Simulation summary

* Mo3Cr3Ga2 [R32]: hybrid DFT (HSE06) calculated band gap 0.00 eV
* PdCrO4 [Cmcm]: DFT (r2SCAN) electrons per atom (filled shells, Pd 4d) 8.3, band centre from the valence band top (filled shells, Pd 4d) -2.73 eV, electrons per atom (filled shells, Cr 3d) 3.9, band centre from the valence band top (filled shells, Cr 3d) -4.92 eV, electrons per atom (filled shells, O 2p) 4.7, band centre from the valence band top (filled shells, O 2p) -4.07 eV
* intermetallic Sr2IrZn2 [C2/m]: DFT (r2SCAN) states at the Fermi level 0.44 per eV per atom
* VTaGe4 (vanadium tantalum germanide) [C2/m], at 5 gigapascals: DFT (PBEsol) lowest optical phonon at the zone centre (negative if imaginary) 140.7 cm⁻¹
* YGaO3/Ca0.5Pb0.5TiO3 on LaGaO3(001): a dielectric-dependent hybrid + SOC hole barrier from the first layer into the second -1.69 eV, calculated first layer's gap 6.04 eV, calculated second layer's gap 2.24 eV
* InZrS2 (indium zirconium sulfide) [R-3m]: r2SCAN+rVV10 absorption of a small sphere in water (400 to 700 nm) 27 μm²/μm³, absorption of a small sphere in water (700 to 1350 nm) 6.9 μm²/μm³
* RbTlCuBr6 (rubidium thallium copper bromide) [P1]: r2SCAN+rVV10 distance to the next valence band of its spin 0.15 eV
* Pd21Ge8 [I41/a], (100) surface: r2SCAN+rVV10 surface energy 1.76 J/m²
* NiAuSn6 [R-3]: DFT (r2SCAN) calculated band gap 0.00 eV
* HfNi5Ge (hafnium nickel germanide) [P4/mmm]: DFT (r2SCAN) mean Bader basin volume (Hf) 12.0 Å³, mean Bader basin volume (Ni) 12.8 Å³, mean Bader basin volume (Ge) 13.8 Å³
* Ba2TeSe5 [Cm]: HSE06 + SOC undoped carriers of each sign (600 K) 2.7e+15 per cm³, undoped carriers of each sign (900 K) 1.6e+17 per cm³
* LaVGe (lanthanum vanadium germanide) [P4/nmm]: DFT (r2SCAN) density 6.43 g/cm³
* MnFeGe2 (manganese iron germanide) [P4/mmm], ordered, space group P4/mmm, 33% unlike pairs: PBEsol+DMFT largest lasting moment of a d shell in the paramagnet 0.694 μB, largest instantaneous moment of a d shell 2.029 μB, mass enhancement of the quasiparticles 1.649
* Ca4InGeN2 [Amm2]: DFT (r2SCAN) absorption of a small sphere in water (400 to 700 nm) 22 μm²/μm³, absorption of a small sphere in water (700 to 1350 nm) 4.6 μm²/μm³
* HfZrVS6 (hafnium zirconium vanadium sulfide) [P3m1]: hybrid DFT (HSE06) largest spin moment on one atom 1.184 μB
* Sr2ZrVO6 (strontium zirconium vanadium oxide) [P21/c]: hybrid DFT (HSE06) calculated band gap 2.28 eV
* AgGaCl5 (silver gallium chloride) [C2/c]: r2SCAN+rVV10 electron density of states mass 7.9 m_e, effective density of conduction states at 300 K 5.6e+20 per cm³, distance to the next conduction band of its spin 0.00 eV, hole mass 9.2 m_e, hole density of states mass 13 m_e, effective density of valence states at 300 K 1.1e+21 per cm³
* Y3Sc3IrGe2 (yttrium scandium iridium germanide) [Amm2]: DFT (r2SCAN) shear modulus 50.3 GPa, Young's modulus 126 GPa, Poisson ratio 0.25, density 5.97 g/cm³, hydrostatic bulk modulus 84.7 GPa, universal anisotropy index 0.36
* Y4SiTe3 [P2/c]: r2SCAN+rVV10 formation energy -1.50 eV per atom
* rhombohedral B13C2(01-12) grown on cubic CrN(100): r2SCAN+rVV10 (remark: this method failed a lab check: work of separation) work of separation 2.54 J/m²
* BaAl2S4 [I422], (100) surface, 7.7 Å film: HSEsol+SOC (remark: doubtful: it includes the strain energy of another functional's geometry) surface energy 0.25 J/m²
* ZrRh3/Si(110) interface: DFT (r2SCAN) interface energy -1.25 J/m²
* BiCr3(BO3)4 [R32]: r2SCAN+U isochoric specific heat at 298 K 0.512 J/(g K)
* TaCaO2N [P21/c]: DFT (r2SCAN) (remark: has imaginary modes) most imaginary phonon frequency -165 cm-1, highest phonon frequency 933 cm-1
* PtCu5Au4 [P4/mmm]: DFT (r2SCAN) shear modulus 40.2 GPa, Young's modulus 112 GPa, Poisson ratio 0.39, density 15.1 g/cm³, hydrostatic bulk modulus 168 GPa, universal anisotropy index 2.4
* intermetallic Cr2CoIr [Pmm2]: DFT (r2SCAN) formation energy 0.01 eV per atom
* 2H-CuYO2 [P63/mmc], Cl atom occupying an O lattice site (Cl_O): r2SCAN with HSE06 band edges zero phonon line (hole capture at charge 0) 2.54 eV, relaxation energy (hole capture at charge 0) 0.78 eV, mean phonon energy (hole capture at charge 0) 49 meV, classical barrier to nonradiative capture (hole capture at charge 0) 0.99 eV, emission peak if radiative (hole capture at charge 0) 1.76 eV, emission width at 300 K (hole capture at charge 0) 0.54 eV
* Sr5Zn4Al [P4/mmm]: DFT (r2SCAN) unscreened plasma energy of free electrons 4.57 eV, least unscreened plasma energy over polarisations 4.20 eV, lowest plasmon 9.50 eV, plasmonic quality −ε1/ε2 at 633 nm 0.52, sunlight absorbed by an opaque piece 33 %, daylight through a 10 nm film 36 %
* intermetallic Zr4RhCu [Cmmm]: OFR2 density of states within about 0.2 eV of the Fermi level 0.578 states/eV per atom
* BiSb3O8 [C2], biaxially strained by +3% in the (001) plane: DFT (PBEsol) lowest optical phonon at the zone centre (negative if imaginary) 48.39 cm⁻¹, mean electronic relative permittivity 5.654, long-wavelength refractive index (mean over directions) 2.378
* Ba2MgZrS5 (barium magnesium zirconium sulfide) [Cmc21]: r2SCAN+rVV10 mean phonon frequency (Ba) 91 cm-1, mean phonon frequency (Mg) 260 cm-1, mean phonon frequency (Zr) 145 cm-1, mean phonon frequency (S) 222 cm-1
* intermetallic Ni2Co7 [Immm]: optPBE-vdW (remark: doubtful: it includes the strain energy of another functional's geometry) formation energy 0.01 eV per atom